Simulation summary

r2SCAN+rVV10 gives CaI2 in P-3m1 an ω_max(Γ) without LO-TO splitting of 208 1/cm, a scattering efficiency S of the strongest band at Raman shifts from 120 to 400 cm⁻¹ of 0.0 10⁻⁹ per cm and steradian and a combined scattering efficiency of all Raman peaks from 120 to 400 cm⁻¹ (longitudinal optical phonons omitted) of 0.0 10⁻⁹ per cm and steradian.
r²SCAN gives NaAlBr4 in I4_1/a an ω_max(Γ) without LO-TO splitting of 424 1/cm, a Raman shift of the strongest line from 120 to 400 cm⁻¹ of 206 1/cm, a scattering efficiency S of the strongest band at Raman shifts from 120 to 400 cm⁻¹ of 101.3 10⁻⁹ per cm and steradian, a combined scattering efficiency of all Raman peaks from 120 to 400 cm⁻¹ (longitudinal optical phonons omitted) of 111.0 10⁻⁹ per cm and steradian and an integrated intensity of the strongest Raman peak between 120 and 400 cm⁻¹ relative to the whole spectrum of 40 %.